compound, symmetry, theory, remark, result
orthorhombic NbV₂Si₆, C222, r2SCAN meta-GGA, -, volume of the conventional unit cell (Z = 2) 238.4 Å³
Hf3ZrS7Se, P3m1, r2SCAN+D3(BJ), -, unit cell volume 271.9 Å³; number of formula units Z 1; volume per atom 22.66 Å³
orthorhombic SnPb₂Se₂Te, Immm, DFT (PBEsol), -, unit cell volume 349.3 Å³; number of atoms in the cell 12
rhombohedral LiHF₂, R3̄m, r2SCAN meta-GGA, -, "unit-cell volume (hexagonal axes, 12 atoms) 101.4 Å³; volume per atom 8.453 Å³"
orthorhombic K₃SbS₄, -, DFT-LDA, -, conventional cell volume (32 atoms) 845.4 Å³; volume per atom 26.42 Å³
monoclinic BeZnSTe, Cm, DFT (PBEsol), -, cell volume (16 atoms) 325.1 Å³
tetragonal MgIn₂Se₄, I4̄, DFT-LDA, -, cell volume V (14 atoms) 381.8 Å³
Hf3O3N2, Cmc21, r2SCAN meta-GGA, -, cell volume V 448.0 Å³; number of formula units Z 4; volume per atom 14.00 Å³
Mg2V2I3Br5, Cm, PET-OMat-S+D3(BJ) (machine-learned potential), not the ground state, cell volume 676.4 Å³; number of atoms in the cell 24; volume per atom 28.18 Å³
cubic Mn₂Co₂₁B₆, Fm3̄m, r2SCAN meta-GGA, -, cell volume (Z = 4) 1130 Å³; volume per atom 9.740 Å³
tetragonal YNbO₄, P4̄m2, DFT (PBEsol), -, unit cell volume (6 atoms) 67.20 Å³
cubic CsGeCl3, Pm-3m, r2SCAN+rVV10, -, conventional cell volume (5 atoms) 143.5 Å³
triclinic CuTc₂O₈, P1̄, r2SCAN+rVV10, -, unit-cell volume 155.5 Å³; number of atoms in the cell 11
Zr₂InN MAX phase, -, SevenNet-0 (machine-learned potential), -, volume of the unit cell 142.0 Å³; number of formula units Z 2
monoclinic Pt₂VTeSe₅, Cm, DFT (PBEsol), -, conventional cell volume (18 atoms) 372.0 Å³
hexagonal MoRu₃, P6₃/mmc, DFT (PBEsol), -, volume of the conventional unit cell 110.2 Å³; number of formula units Z 2